NbPb8Se (P3m1, trigonal); r2SCAN; enthalpy of formation: -0.13 eV per atom
rhombohedral GeSe (R3m, rhombohedral); optB86b-vdW; enthalpy of formation: -0.25 eV per atom; vs lab value: GeSe (Pnma): formation enthalpy = -50.3 kJ/mol (298.15 K)
Ca3Pd4Tl4 (I-43m, cubic); r2SCAN; enthalpy of formation: -0.42 eV per atom
Sr2RuSi (P4/nmm, tetragonal); r2SCAN; enthalpy of formation: -0.47 eV per atom